Q: What does PET-OMat-S+D3(BJ) (machine-learned potential) give for CdInAlO$_4$ (R3m)?
A: The unit cell volume (hexagonal axes, 21 atoms) is 261.5 Å³ and the volume per atom is 12.45 Å³.

Task: estimate the DFT-r2SCAN result for Mg$_3$Ta$_3$W$_2$Au$_4$ (P4/mmm).
Answer: unit cell volume 416.9 Å³ and number of atoms in the cell 24